Computed values

[SOGGA11] InPtPd2 (P4/mmm): direction-averaged resistivity scaling figure of merit (ρ_0λ) = 10.26 10⁻¹⁶ Ω m², basal-plane resistivity scaling figure of merit (ρ_0λ) = 11.31 10⁻¹⁶ Ω m², ρ_0λ along c = 8.652 10⁻¹⁶ Ω m², VRH Poisson's ratio = 0.359, polycrystalline longitudinal elastic wave velocity v_l = 4.173 km/s, aggregate shear-wave velocity V_S = 1.959 km/s